First-principles data

r2SCAN gives amorphous La0.8Ti0.2O1.6 on 4H-SiC (remark: a learned potential made the glass) an insulator mass density ρ of 5.736 g/cc and an ε∞ of the gate dielectric of 4.230. r2SCAN gives amorphous Y0.9Ti0.1O0.94N0.4 on a ML WSe2 substrate (remark: a learned potential made the glass; this method failed its lab check) an insulator mass density ρ of 4.872 g/cc and an ε∞ of the gate dielectric of 4.629.